{"compound": "Rb2VCl5Br", "space_group": "I4mm", "system": "Ta atom occupying a vanadium lattice site, 1/4 substitution", "method": "hybrid DFT (HSE06)", "density of states within about 0.4 eV of the Fermi level [states/eV per atom]": 0.002, "net spin moment of the cell [μB]": 4, "largest spin moment on one atom [μB]": 1.844}
{"compound": "Sc4FeCo3", "space_group": "I4/mmm", "system": "(100) facet, 8.7 Å thick layer", "method": "HISS", "remark": "doubtful", "net magnetic moment [μB per atom]": 0.38}
{"compound": "Tm3B5O12", "space_group": "Pmna", "system": "Be atom occupying a B lattice site, Wyckoff 8i, x = 0.2, y = 0.47, z = 0.15, growth conditions giving the defect its lowest formation energy", "method": "r2SCAN with HSE06 band edges", "remark": "further charges may be stable", "formation energy with Fermi level at valence band top (charge 0) [eV]": 1.39, "formation energy with Fermi level at valence band top (charge -1) [eV]": 2.89}
{"compound": "Ba4SbCl5", "space_group": "Immm", "method": "HSEsol", "static dielectric constant": 8.8}
{"compound": "PbB2O3F2", "space_group": "P31m", "system": "at 300 K", "method": "DFT (r2SCAN)", "lattice thermal conductivity [W/(m K)]": 8.8, "isotopically pure lattice thermal conductivity [W/(m K)]": 8.9, "lattice thermal conductivity in 100 nm grains [W/(m K)]": 5.3, "lattice thermal diffusivity [mm²/s]": 3.6, "isochoric heat capacity [MJ/(m³ K)]": 2.42, "heat capacity weighted anharmonic linewidth percent of frequency": 1.2}
{"compound": "Y4Pt5Zn", "space_group": "C2/m", "method": "DFT (r2SCAN)", "plasma frequency [eV]": 3.38, "rms Fermi velocity [×10⁵ m/s]": 4.38, "resistivity times mean free path [×10⁻¹⁶ Ω m²]": 21.4, "lowest plasma frequency [eV]": 2.59, "highest plasma frequency [eV]": 3.91, "resistivity times mean free path along best axis [×10⁻¹⁶ Ω m²]": 17.5}
{"compound": "La2NiSe", "space_group": "Cmcm", "method": "r2SCAN+rVV10", "interband ε2 (3 eV)": 5.9, "interband ε2 (5 eV)": 6.9}
{"compound": "Na3YBr6 (sodium yttrium bromide)", "space_group": "P21/c", "method": "r2SCAN+rVV10", "rms displacement along one axis at 0 K (Na) [Å]": 0.084, "rms displacement along one axis at 0 K (Y) [Å]": 0.045, "rms displacement along one axis at 0 K (Br) [Å]": 0.056}
{"compound": "amorphous Hf36Al33Si31 oxide", "method": "r2SCAN+rVV10", "remark": "a learned potential made the glass", "electronic dielectric constant": 3.10, "static dielectric constant": 9.91}
{"compound": "Y10PN", "space_group": "P2/m", "method": "DFT (r2SCAN)", "volume [Å³ per atom]": 29.3}
{"compound": "CsLu2CuS4", "space_group": "Cmcm", "method": "DFT (r2SCAN)", "calculated least direct gap [eV]": 1.42}
{"compound": "InGa2Sb3", "space_group": "Imm2", "method": "AM05", "lowest optical phonon at the zone centre (negative if imaginary) [cm⁻¹]": 47.10}